[PBEsol] Sc2Hf3N4 (P-3m1, no. 164): bulk modulus = 211 GPa
[r2SCAN+U] ZnCoFe2V2O10 (Pmn21, no. 31): bulk modulus = 117 GPa
[PET-OMat-S (machine-learned potential)] NbV3Se10 (P1, no. 1): bulk modulus = 54 GPa
[r2SCAN] ZrNbMoMn3 (P63mc): bulk modulus = 128 GPa